DFT results

Formula & Symmetry & Functional & Result \\
\hline
MgPb2H & P4/nmm & DFT-r2SCAN & unit cell volume (8 atoms) 170.6 Å³ \\
CaLa$_{2}$O$_{4}$ & Fd-3m & DFT-PBEsol & unit cell volume 1020 Å³; number of atoms in the cell 56 \\
Bi$_{2}$Pd & Fm-3m & revTPSS & cell volume 307.8 Å³; number of formula units Z 4 \\
Ca5Sn2As6 & Pbam & DFT-HSE06 & unit cell volume 674.4 Å³; number of atoms in the cell 26 \\
Pd$_{2}$P & Cmc2$_{1}$ & DFT-PBEsol & unit cell volume (Z = 8) 340.8 Å³ \\
K3Na2Br5 & I4/mmm & DFT-PBEsol & conventional cell volume 637.1 Å³; number of formula units Z 2; volume per atom 31.85 Å³ \\
La$_{4}$CrOS$_{6}$ & Cm & DFT-r2SCAN & cell volume 1069 Å³; number of formula units Z 4 \\
Bi$_{2}$SO$_{5}$ & P1 & r²SCAN+rVV10 & unit cell volume 461.8 Å³; number of atoms in the cell 32 \\
Rb2MnF4 & I4/mmm & DFT-r2SCAN & volume of the unit cell 247.3 Å³; number of atoms in the cell 14 \\
TaPd$_{2}$Zn & Fmmm & DFT-HSE06 & unit-cell volume 241.5 Å³; number of atoms in the cell 16; volume per atom 15.09 Å³ \\
Ti3WSiB7 & Cmcm & DFT-PBEsol & cell volume 431.5 Å³; number of atoms in the cell 48; volume per atom 8.990 Å³ \\
MoPtAl$_{2}$ & P4/mmm & optB88-vdW & volume of the conventional unit cell 60.46 Å³; number of atoms in the cell 4; volume per atom 15.11 Å³ \\